{"compound": "cubic Fe₂IrGa", "space_group": "F4̄3m", "method": "DFT (r2SCAN)", "average QTAIM atomic volume of Fe [Å³]": 10.8, "average QTAIM atomic volume of Ir [Å³]": 19.2, "average QTAIM atomic volume of Ga [Å³]": 11.2}